Computed values

Within r2SCAN meta-GGA, Al2 Fe1 (Fd-3m) is found to have a states at the Fermi level per eV per atom of its element (Fe 3d) of 1.37 and a states at the Fermi level per eV per atom of its element (Al 3p) of 0.17. Ni1 Rh1 Zr2 (P21/m) was studied in r2SCAN meta-GGA, where its states at the Fermi level per eV per atom of its element (Zr 4d) equals 0.93, its states at the Fermi level per eV per atom of its element (Ni 3d) equals 0.31 and its states at the Fermi level per eV per atom of its element (Rh 4d) equals 0.22.